{"compound": "BaCrRuH₆", "space_group": "Cc, No. 9", "method": "r²SCAN", "largest altermagnetic splitting [eV]": 0.74, "mean altermagnetic splitting [eV]": 0.150, "lead of the best altermagnetic order over the best other [meV per magnetic atom]": 5.6}
{"compound": "perovskite NdCrO₃", "method": "r2SCAN+U", "largest altermagnetic splitting [eV]": 0.09, "mean altermagnetic splitting [eV]": 0.017, "lead of the best altermagnetic order over the best other [meV per magnetic atom]": 7.2}
{"compound": "NaRuO₂F₂", "space_group": "P4̄2₁c, No. 114", "method": "r²SCAN", "largest altermagnetic splitting [eV]": 0.41, "mean altermagnetic splitting [eV]": 0.137, "lead of the best altermagnetic order over the best other [meV per magnetic atom]": 0.0}